First-principles data

formula; space group; functional; result
Hg2MnTi2S6; C2/m; r²SCAN+rVV10; "energy above hull 84 meV/atom; cohesive energy 4.02 eV/atom; states at Fermi level 0.23 per eV per atom; unenhanced Sommerfeld coefficient 5.8 mJ/(mol K²); density 4.94 g/cm³; formation energy with spin-orbit coupling -0.986 eV/atom"
YPdZnGa2; I-4m2; DFT-r2SCAN; "energy above hull 36 meV/atom; cohesive energy 3.75 eV/atom; states at Fermi level 0.51 per eV per atom; unenhanced Sommerfeld coefficient 6.00 mJ/(mol K²); density 7.35 g/cm³"
FeIr4Al3; P4/mmm; DFT-r2SCAN; "energy above hull 12 meV/atom; cohesive energy 6.32 eV/atom; states at Fermi level 0.38 per eV per atom; unenhanced Sommerfeld coefficient 7.12 mJ/(mol K²); density 13.96 g/cm³; formation energy with spin-orbit coupling -0.801 eV/atom"
Nb2Cr; I4/mmm; DFT-r2SCAN; "energy above hull 141 meV/atom; cohesive energy 5.31 eV/atom; states at Fermi level 0.94 per eV per atom; unenhanced Sommerfeld coefficient 6.66 mJ/(mol K²); density 8.28 g/cm³"
La2CuAu3Zn4; P-4m2; DFT-r2SCAN; "energy above hull 44 meV/atom; cohesive energy 3.31 eV/atom; states at Fermi level 0.74 per eV per atom; unenhanced Sommerfeld coefficient 17.5 mJ/(mol K²); density 9.85 g/cm³; formation energy with spin-orbit coupling -0.543 eV/atom"
Ba3Pd2O7; I4/mmm; DFT-r2SCAN; "energy above hull 90 meV/atom; cohesive energy 4.63 eV/atom; states at Fermi level 0.56 per eV per atom; unenhanced Sommerfeld coefficient 15.8 mJ/(mol K²); density 6.96 g/cm³"
PdAuZnAl; F-43m; DFT-r2SCAN; "energy above hull 55 meV/atom; cohesive energy 3.67 eV/atom; states at Fermi level 0.26 per eV per atom; unenhanced Sommerfeld coefficient 2.48 mJ/(mol K²); density 11.06 g/cm³; formation energy with spin-orbit coupling -0.535 eV/atom"
Rb2ScV3F12; R-3m; r²SCAN+U; "energy above hull 13 meV/atom; states at Fermi level 0.12 per eV per atom; unenhanced Sommerfeld coefficient 5.0 mJ/(mol K²); density 3.38 g/cm³"